Simulation summary

At the r2SCAN level, Ni$_{2}$MnAl (space group No. 139) shows a distance to the convex hull of 0.0 meV/atom, an atomisation energy per atom of 4.54 eV atom⁻¹, a Fermi-level density of states of 0.42 per eV per atom, a γ$_{band}$ of 3.92 mJ/(mol K²) and a density of 6.90 g/cm^3.